Simulation summary

With r2SCAN, we obtain for C_{i} in C3GaV4 [P63/mmc, No. 194] a single-atom carbon binding energy in the host of -2.50 eV, a relaxation volume of one C interstitial of 5.5 Å3 and a change in total magnetic moment of the cell on adding one C atom of 0.00 μ_B.
With r2SCAN, we obtain for C_{i} in magnesium heptaboride [Imma, No. 74] a single-atom carbon binding energy in the host of -3.42 eV, a relaxation volume of one C interstitial of 11.2 Å3 and a change in total magnetic moment of the cell on adding one C atom of 0.00 μ_B.